First-principles data

| formula | space group | method | result |
|---|---|---|---|
| Zn2CdTe3 | Cmc2_1 | vdW-DF3-opt1 | unit-cell volume 724.7 Å³; number of atoms in the cell 24; volume per atom 30.19 Å³ |
| NaK5P2 | P3m1 | PBEsol | unit-cell volume 259.4 Å³; number of formula units Z 1; volume per atom 32.43 Å³ |
| KAlHf2O6 | Amm2 | PBEsol | unit-cell volume (20 atoms) 273.0 Å³ |
| L12 LaPb3 | Pm-3m | PBEsol | unit-cell volume 115.9 Å³; number of formula units Z 1; volume per atom 28.98 Å³ |
| B2 NiMn | Pm-3m | LDA | unit-cell volume (Z = 1) 22.69 Å³ |
| SnCSi6 | P-42m | rSCAN | unit-cell volume (8 atoms) 149.5 Å³ |
| MgMoB4 | Immm | r²SCAN | unit-cell volume 105.8 Å³; number of atoms in the cell 12 |
| RhSnS3 | P2_1/m | r²SCAN+rVV10 | unit-cell volume 197.8 Å³; number of atoms in the cell 10; volume per atom 19.78 Å³ |